| Compound | Space group | Functional | Result |
|---|---|---|---|
| Sr2PuCl8 | C2/m | r2SCAN+rVV10 | unit cell volume 636.7 Å³; number of formula units Z 2 |
| Na2MgSiO4 | Pc | r2SCAN | unit cell volume (16 atoms) 201.3 Å³ |
| ThNF | R-3m | r2SCAN | unit cell volume (hexagonal axes, 18 atoms) 282.8 Å³; volume per atom 15.71 Å³ |
| C4H9N9O5 | P-1 | r2SCAN+rVV10 | unit cell volume (54 atoms) 468.7 Å³ |